Calculated properties

| Formula | Space group | Functional | Result |
|---|---|---|---|
| monoclinic Li2Mg2TeO6 | C2/m | HSE06 | theoretical minimum vertical gap between the valence and conduction bands 5.51 eV; theoretical band gap with SOC 5.09 eV; theoretical SOC-corrected minimum direct gap 5.52 eV |
| triclinic RbGeNbS5 | P-1 | HSE06 | theoretical minimum vertical gap between the valence and conduction bands 1.54 eV; theoretical band gap with SOC 1.53 eV |
| triclinic Ag2Fe(BO3)2 | P-1 | HSE06 | theoretical minimum vertical gap between the valence and conduction bands 0.74 eV |
| hexagonal Y2(SeO3)3 | P6_3/m | HSE06 | theoretical minimum vertical gap between the valence and conduction bands 6.35 eV; theoretical band gap with SOC 6.21 eV |